With r²SCAN, we obtain for Ba3ScSn2O9 [P-3m1, No. 164] a DOS at EF of 0.41 per eV per atom. With r²SCAN, we obtain for TaNiAu2 [P4mm] a DOS at EF of 0.61 per eV per atom. Calculations on Sr3Pt4Al4 [I-43m] with r²SCAN yield a DOS at EF of 0.46 per eV per atom. Calculations on Mg3Zn4Al2 [C2/m, No. 12] with r²SCAN yield a DOS at EF of 0.33 per eV per atom. With r²SCAN, we obtain for Y3Rh2PtIn3 [P-62m, No. 189] a DOS at EF of 0.55 per eV per atom. With r²SCAN, we obtain for Sc3NiIn5 [P-62m, No. 189] a DOS at EF of 0.36 per eV per atom. Calculations on V5Zn2C3 [R-3m] with r²SCAN yield a DOS at EF of 0.48 per eV per atom. Calculations on Zr4CP2N [P-3m1] with r²SCAN yield a DOS at EF of 0.38 per eV per atom.